Crystal & Theory & Result \\
\hline
GaSb(100) with a WP$_2$(010) overlayer & r2SCAN+rVV10 & shortest distance across 2.34 Å; interface dipole 0.627 eV \\
CeO$_2$(111) with a Pr(0001) overlayer & r2SCAN+rVV10 & shortest distance across 2.64 Å; interface dipole -1.11 eV \\
InGaAs$_2$(001) [zincblende (100)] with a CdGeAs$_2$(100) overlayer, coincidence cell 3 & r2SCAN+rVV10 & shortest distance across 2.41 Å \\
c-BN(110) with a MnIr(110) overlayer & r2SCAN+rVV10 & shortest distance across 1.93 Å; interface dipole -0.58 eV \\
P-6m2 WN(0001) on Pca21 ZrO2(210) & r2SCAN+rVV10 & shortest distance across 1.97 Å; interface dipole 1.46 eV \\
InF$_3$(0001) with a Pd(111) overlayer & r2SCAN+rVV10 & shortest distance across 2.16 Å; interface dipole -1.20 eV \\
Fm-3m Pd(110) on F-43m ThNiSn(110) & r2SCAN+rVV10 & shortest distance across 2.57 Å; interface dipole 1.48 eV \\
MgAl$_2$C$_2$(10$\bar{1}$1) with a CoSn$_2$(101) overlayer, coincidence cell 2 & r2SCAN+rVV10 & shortest distance across 2.06 Å; interface dipole 1.32 eV \\